Simulation summary

crystal  space group  method  result
CSi₇  R3  DFT (PBEsol)  conventional cell volume (hexagonal axes, 24 atoms) 373.4 Å³
ZrHfEu₂O₆  Fm3̄m  DFT (PBE)  conventional cell volume 574.0 Å³; number of atoms in the cell 40; volume per atom 14.35 Å³